Calculated properties

* CdS₃Sn₂ (Cmmm), Cmmm ordering: rVV10 (remark: doubtful: it includes the strain energy of another functional's geometry) formation energy -0.58 eV per atom
* Ba3P2S8 (P-3m1), electrons: r2SCAN+SOC (PF/τ)_max (300 K, abs(S) ≥ 100 μV/K) 3.4 ×10¹⁰ W/(m K² s)
* OZn₂Zr₄ (C2/m): r2SCAN meta-GGA rms displacement of Zr along the a axis at 298 K 0.075 Å, rms vibrational amplitude of Zr in the b direction at 298 K 0.073 Å, Zr c-axis RMS displacement at 298 K 0.072 Å, rms displacement of Zn along the a axis at 298 K 0.087 Å, rms vibrational amplitude of Zn in the b direction at 298 K 0.111 Å, Zn c-axis RMS displacement at 298 K 0.084 Å
* AlAuTi (P6₃/mmc): r2SCAN meta-GGA cell length a 4.419 Å, c-axis lattice parameter 5.754 Å, D_calc 9.278 g/cm³, mean NN distance 2.660 Å, shortest Al–X distance (X in the first shell) 2.551 Å, longest center-to-vertex distance in the Al coordination polyhedron 2.929 Å [measured: a = 4.407, c = 5.829 Å (InNi2 type, annealed at 500 C, quenched, X-ray powder diffraction)]